DFT results

At the an optimally tuned hybrid (PBE-based) level, ZnRe2O8 (P-3m1) shows an optimally tuned short-range exact-exchange fraction of 24.5 % and a quadratic spread of the Wannier function used to tune the functional of 1.07 Å².
According to an optimally tuned hybrid (PBE-based), cubic BaF2 has an optimally tuned short-range exact-exchange fraction of 42.2 % and a quadratic spread of the Wannier function used to tune the functional of 0.98 Å².
At the an optimally tuned hybrid (PBE-based) level, BiNaO6Ti2 (R3) shows an optimally tuned short-range exact-exchange fraction of 20.9 % and a quadratic spread of the Wannier function used to tune the functional of 1.07 Å².
According to an optimally tuned hybrid (PBE-based), BeCd2O7Si2 (P-421m) has an optimally tuned short-range exact-exchange fraction of 33.3 % and a quadratic spread of the Wannier function used to tune the functional of 0.90 Å².
According to an optimally tuned hybrid (PBE-based), Cl2Pb (Fm-3m) has an optimally tuned short-range exact-exchange fraction of 35.7 % and a quadratic spread of the Wannier function used to tune the functional of 2.82 Å².
According to an optimally tuned hybrid (PBE-based), Li5OBr3 (Immm) has an optimally tuned short-range exact-exchange fraction of 33.7 % and a quadratic spread of the Wannier function used to tune the functional of 0.99 Å².
At the an optimally tuned hybrid (PBE-based) level, BiCl3 (R-3c) shows an optimally tuned short-range exact-exchange fraction of 38.1 % and a quadratic spread of the Wannier function used to tune the functional of 1.35 Å².
According to an optimally tuned hybrid (PBE-based), matlockite-type BiBrO has an optimally tuned short-range exact-exchange fraction of 36.4 % and a quadratic spread of the Wannier function used to tune the functional of 2.33 Å².
According to an optimally tuned hybrid (PBE-based), alpha-BiB3O6 (C2) has an optimally tuned short-range exact-exchange fraction of 36.8 % and a quadratic spread of the Wannier function used to tune the functional of 0.85 Å².
According to an optimally tuned hybrid (PBE-based), Na2CdZnF6 (R3) has an optimally tuned short-range exact-exchange fraction of 43.1 % and a quadratic spread of the Wannier function used to tune the functional of 0.68 Å².
At the an optimally tuned hybrid (PBE-based) level, ILuO (P4/nmm) shows an optimally tuned short-range exact-exchange fraction of 44.7 % and a quadratic spread of the Wannier function used to tune the functional of 2.35 Å².
At the an optimally tuned hybrid (PBE-based) level, Cl6K2LiTl (Fm-3m) shows an optimally tuned short-range exact-exchange fraction of 40.6 % and a quadratic spread of the Wannier function used to tune the functional of 1.36 Å².
According to an optimally tuned hybrid (PBE-based), Cs2PoSe3 (Cm) has an optimally tuned short-range exact-exchange fraction of 31.5 % and a quadratic spread of the Wannier function used to tune the functional of 4.53 Å².
At the an optimally tuned hybrid (PBE-based) level, I2Rb (P-1) shows an optimally tuned short-range exact-exchange fraction of 61.7 % and a quadratic spread of the Wannier function used to tune the functional of 2.41 Å².
At the an optimally tuned hybrid (PBE-based) level, Br6Cs2InSc (Fm-3m) shows an optimally tuned short-range exact-exchange fraction of 46.5 % and a quadratic spread of the Wannier function used to tune the functional of 1.88 Å².
At the an optimally tuned hybrid (PBE-based) level, AgI3 (C2) shows an optimally tuned short-range exact-exchange fraction of 43.8 % and a quadratic spread of the Wannier function used to tune the functional of 2.20 Å².
According to an optimally tuned hybrid (PBE-based), Cs2HfCl6 (Fm-3m) has an optimally tuned short-range exact-exchange fraction of 44.5 % and a quadratic spread of the Wannier function used to tune the functional of 1.81 Å².
According to an optimally tuned hybrid (PBE-based), rock-salt FRb has an optimally tuned short-range exact-exchange fraction of 43.8 % and a quadratic spread of the Wannier function used to tune the functional of 0.87 Å².
According to an optimally tuned hybrid (PBE-based), As4B5O20Sb (I-4) has an optimally tuned short-range exact-exchange fraction of 30.7 % and a quadratic spread of the Wannier function used to tune the functional of 1.77 Å².
At the an optimally tuned hybrid (PBE-based) level, GePdS3 (C2/m) shows an optimally tuned short-range exact-exchange fraction of 29.0 % and a quadratic spread of the Wannier function used to tune the functional of 1.98 Å².
At the an optimally tuned hybrid (PBE-based) level, CaF4Pb (Fd-3m) shows an optimally tuned short-range exact-exchange fraction of 44.0 % and a quadratic spread of the Wannier function used to tune the functional of 0.67 Å².
At the an optimally tuned hybrid (PBE-based) level, LiYF4 (I41/a) shows an optimally tuned short-range exact-exchange fraction of 44.9 % and a quadratic spread of the Wannier function used to tune the functional of 0.58 Å².
At the an optimally tuned hybrid (PBE-based) level, HgS3Zn2 (Cmc21) shows an optimally tuned short-range exact-exchange fraction of 27.3 % and a quadratic spread of the Wannier function used to tune the functional of 2.33 Å².
At the an optimally tuned hybrid (PBE-based) level, O6Pb2WZn (R3) shows an optimally tuned short-range exact-exchange fraction of 18.9 % and a quadratic spread of the Wannier function used to tune the functional of 1.44 Å².
According to an optimally tuned hybrid (PBE-based), CaHgO2 (R-3m) has an optimally tuned short-range exact-exchange fraction of 24.9 % and a quadratic spread of the Wannier function used to tune the functional of 1.03 Å².